First-principles data

Q: What does r2SCAN+rVV10 give for Sr6As2PN [P21/c]?
A: The electrons per atom (filled shells, As 4s) is 1.8, the band centre from the valence band top (filled shells, As 4s) is -9.12 eV, the electrons per atom (filled shells, As 4p) is 4.9, the band centre from the valence band top (filled shells, As 4p) is -1.05 eV, the electrons per atom (filled shells, P 3p) is 5.0 and the band centre from the valence band top (filled shells, P 3p) is -0.75 eV.

Q: What does HSE06+SOC give for electrons in Li4(OH)3Cl [P21/m]?
A: The highest power factor over relaxation time (300 K) is 3.2 ×10¹⁰ W/(m K² s), the highest power factor over relaxation time (600 K) is 9.0 ×10¹⁰ W/(m K² s) and the highest power factor over relaxation time (900 K) is 16 ×10¹⁰ W/(m K² s).